Compound, Space group, Theory, Result
Sr2MgZnN, "P4/mmm, #123", HSE06, unit-cell volume 121.5 Å³; number of atoms in the cell 5
ZrTaSi2, "P4/mmm, #123", r2SCAN, cell volume (Z = 1) 72.51 Å³; volume per atom 18.13 Å³
Hf4Zr2GaSb2, "Amm2, #38", HISS, unit cell volume 381.8 Å³; number of atoms in the cell 18
Heusler HfPd2Sn, -, PET-OMat-S (machine-learned potential), cell volume 288.3 Å³; number of formula units Z 4; volume per atom 18.02 Å³